First-principles data

Cs2CeCu3F12 [R-3m, rhombohedral] by r2SCAN => effective density of valence states at 300 K 6.2e+20 per cm³, distance to the next valence band of its spin 0.04 eV, distance to the valence top of the other spin 0.07 eV
Fe$_2$RhPd [P4/mmm], In-on-Pd substitution, 1 in 8 by HSE06 (remark: doubtful: it includes the strain energy of another functional's geometry) => substitution energy 1.14 eV
alpha-NiS [P63/mmc] by r2SCAN+rVV10 => shear modulus 53 GPa, Young's modulus 138 GPa
BeBr2 [Ibam], electrons by HSE06 + spin-orbit coupling => Seebeck coefficient at 900 K (doping 1e+18 per cm³) -625 μV/K, Seebeck coefficient at 900 K (doping 1e+19 per cm³) -428 μV/K, Seebeck coefficient at 900 K (doping 1e+20 per cm³) -244 μV/K, Seebeck coefficient at 900 K (doping 1e+21 per cm³) -112 μV/K
LaAu$_5$Ga$_2$ [Immm] by r2SCAN => states at Fermi level with spin-orbit coupling 0.35 per eV per atom
GdCoSi [P4/nmm] by r2SCAN => highest phonon frequency 372 cm-1, mean phonon frequency 214 cm-1, Debye temperature of the mean phonon frequency 411 K, widest phonon gap 66 cm-1, zero point energy 39.9 meV/atom, isochoric specific heat at 298 K 0.276 J/(g K)
AgAl$_5$S$_8$ [R-3m] by r2SCAN+rVV10 => density 3.22 g/cm³, energy above competing phases 0 meV/atom, cohesive energy 4.48 eV/atom [lab value: Ag0.5Al2.5S4 (alloy, spinel, Fd-3m): density = 3.26 g/cm³ (X-ray density)]
SrCaS$_6$ [C2], holes by r2SCAN + spin-orbit coupling => Seebeck coefficient at 900 K (doping 1e+18 per cm³) 609 μV/K, Seebeck coefficient at 900 K (doping 1e+19 per cm³) 414 μV/K, Seebeck coefficient at 900 K (doping 1e+20 per cm³) 223 μV/K, Seebeck coefficient at 900 K (doping 1e+21 per cm³) 78 μV/K
Cs2Pd2RhS4 [Fmmm] by r2SCAN+rVV10 => energy above hull 32 meV/atom, cohesive energy 4.03 eV/atom, density 5.08 g/cm³
GaTi$_8$N$_4$ [I4/m] by r2SCAN => electrons per atom (filled shells, Ga 4s) 1.2, band centre from the Fermi level (filled shells, Ga 4s) -6.78 eV, electrons per atom (filled shells, Ga 4p) 2.6, band centre from the Fermi level (filled shells, Ga 4p) -2.63 eV, electrons per atom (filled shells, Ti 3d) 2.7, band centre from the Fermi level (filled shells, Ti 3d) -2.27 eV
Y$_8$Sn$_3$GeTe$_4$ [R-3m] by r2SCAN+rVV10 => sunlight absorbed by an opaque piece 60 %, daylight through a 10 nm film 39 %, width of hyperbolic range 0.00 eV, mean interband ε2 from 800 to 2500 nm 14
Pd$_5$Cu$_2$Ag [I4/mmm] by r2SCAN => permittivity at 633 nm (ε1) -11, permittivity at 633 nm (ε2) 17
ScPb$_2$TaO$_6$ [I4/m] by HSE06 => density 9.190 g/cm³, mean distance to the nearest neighbour 2.130 Å, lattice constant a 5.704 Å, lattice constant c 8.178 Å, shortest distance from Pb to another atom 2.644 Å
Zn6Sn3P8 [P-4m2], (210) surface by r2SCAN => surface energy 0.68 J/m²
PbBrF(101) surface [Pnma] by r2SCAN => surface ionization energy 6.66 eV
Ac$_2$MgHfS$_6$ [P2$_1$/c] by r2SCAN => energy above hull 0.0 meV/atom, cohesive energy 5.48 eV/atom, density 5.93 g/cm³, formation energy with spin-orbit coupling -2.193 eV/atom
Cd2HgS3 [Cmc21], (010) surface, 7.2 Å film by TM => surface electron affinity 4.39 eV
SrZnV(PO$_4$)$_2$ [P-1] by r2SCAN+U => largest atomic moment 2.23 μB, magnetisation 0.00 T, lead of parallel spins over the best other order -45 meV per magnetic atom
ThNF [R-3m], +2.25% biaxial strain in the (0001) plane, other dimensions held by SevenNet-0 (machine-learned potential) => lowest optical phonon at the zone centre (negative if imaginary) 77.41 cm⁻¹
Zr$_4$CuAs [P4/mcc] by r2SCAN => resistivity times mean free path along worst axis 23.5 ×10⁻¹⁶ Ω m²
anti-K2NiF4-type Ca$_4$Sb$_2$O, F-on-O substitution by r2SCAN+rVV10 with HSE06 band edges (remark: further charges may be stable) => transition level above valence band (+1/0) 1.53 eV, transition level below conduction band (+1/0) 0.01 eV
NaY(PO$_4$)F [C2/m], at 300 K by r2SCAN => lattice thermal conductivity within one 100 nm grain (a) 1.9 W/(m K), lattice thermal conductivity within one 100 nm grain (b) 1.5 W/(m K), lattice thermal conductivity within one 100 nm grain (c) 1.8 W/(m K)
C14H30N4O10 [P-1] by r2SCAN+rVV10 => bulk over shear modulus 2.63, longitudinal sound speed 4.58 km/s, transverse sound speed 2.30 km/s, mean sound speed 2.58 km/s, Debye temperature 376 K, minimum lattice thermal conductivity 1.2 W/(m K)
Ti$_2$RuO$_7$ [Cm] by r2SCAN+rVV10 => energy of formation -2.37 eV per atom
CdI2-type HfS$_2$, Nb-on-Hf substitution by r2SCAN+rVV10 with HSE06 band edges => transition level above valence band (+1/0) 1.06 eV, transition level below conduction band (+1/0) 0.79 eV, transition level above valence band (0/-1) 1.41 eV, transition level below conduction band (0/-1) 0.45 eV
Ag6SbF12 [R-3] by r2SCAN => states at Fermi level with spin-orbit coupling 0.36 per eV per atom
MnRh$_3$Ir$_{12}$ [P4/mmm] by r2SCAN => volume 14.0 Å³ per atom
K$_2$Mg$_2$TeO$_6$ [C2/m] by r2SCAN => energy of formation -2.10 eV per atom
K$_2$CmF$_7$ [C2/c] by HSE06 => theoretical band gap 1.00 eV
amorphous Si$_{0.93}$Sr$_{0.07}$O$_{0.477}$N$_{0.969}$ by r2SCAN+rVV10 (remark: a learned potential made the glass) => harmonic heat capacity (100 K) 0.186 J/(g K), harmonic heat capacity (150 K) 0.326 J/(g K), harmonic heat capacity (200 K) 0.453 J/(g K), harmonic heat capacity (250 K) 0.564 J/(g K), harmonic heat capacity (300 K) 0.657 J/(g K), harmonic heat capacity (400 K) 0.797 J/(g K)
Y$_8$RhGe$_3$Te$_4$ [R-3m] by r2SCAN+rVV10 => mean Bader charge (Y) 1.73 e, mean Bader charge (Rh) -2.00 e, mean Bader charge (Ge) -2.09 e, mean Bader charge (Te) -1.39 e
HfTaSi [Ima2] by r2SCAN+SOC => density of states within about 0.2 eV of the Fermi level 0.516 states/eV per atom